RhPt in Pmmn, #59 by r2SCAN => net spin moment 0.12 Bohr magnetons per atom
Ga3Al4 in R-3m by r2SCAN => net spin moment 0.00 Bohr magnetons per atom
Pb2SnAs2 in R-3m, #166 by vdW-DF3-opt2 => net spin moment 0.00 Bohr magnetons per atom
Nd2GeBr2 in P-3m1, #164 by HSE06+D3 (remark: 4f moments left out) => net spin moment 0.00 Bohr magnetons per atom
GdV(PO4)2 in C2, #5 by r2SCAN+U => net spin moment 0.00 Bohr magnetons per atom
KMgPuBr6 in P-31c, #163 by r2SCAN+U => net spin moment 0.56 Bohr magnetons per atom
U3O8 in P-62m, (10-10) surface, 5.9 Å film by HSE06 => net spin moment 0.18 Bohr magnetons per atom
Au2CoSn in P4/mmm by TM (remark: doubtful: it relaxed to a cell whose proportions differ from the given one's by over 8%) => net spin moment 0.47 Bohr magnetons per atom
NiIn3O6 in Pcca, #54 by r2SCAN+U (remark: the magnetic order is undecided) => net spin moment 0.10 Bohr magnetons per atom
Fe2Co2Al in R-3m, #166 by r2SCAN => net spin moment 1.70 Bohr magnetons per atom
RhCdBi in F-43m, #216 by r2SCAN+rVV10 => net spin moment 0.00 Bohr magnetons per atom
RhSbO4 in Cmmm, #65 by r2SCAN => net spin moment 0.00 Bohr magnetons per atom
SrMn2As2 in P-3m1, #164 by MS2 (remark: in its own antiferromagnetic order) => net spin moment 0.00 Bohr magnetons per atom
Sr3YbIrO6 in R-3c, #167 by r2SCAN => net spin moment 0.00 Bohr magnetons per atom
Rb2TeO3 in C2/m, #12 by PBE0 => net spin moment 0.00 Bohr magnetons per atom
Tl3Mg2US6 in C2/m, #12 by r2SCAN => net spin moment 0.00 Bohr magnetons per atom
Sr4Nb3O10 in Pbca, #61 by r2SCAN => net spin moment 0.00 Bohr magnetons per atom
Cs3UBr2Cl6 in C2/m, #12 by r2SCAN+U => net spin moment 0.08 Bohr magnetons per atom
MoCo3Ni3 in P21/m, #11 by r2SCAN (remark: the magnetic order is undecided) => net spin moment 0.75 Bohr magnetons per atom
Ba3InGa2O8 in C2/m by r2SCAN => net spin moment 0.07 Bohr magnetons per atom
NdCuGa3 in I4mm, #107, (100) facet, 4.2 Å slab by SOGGA => net spin moment 0.67 Bohr magnetons per atom
Mn5CoPd3Pt in P4mm, #99 by HSE06 => net spin moment 2.37 Bohr magnetons per atom
LaMn5Si3 in Cmcm, #63 by r2SCAN => net spin moment 0.00 Bohr magnetons per atom
Y2Se in P-3m1, #164 by r2SCAN+rVV10 => net spin moment 0.00 Bohr magnetons per atom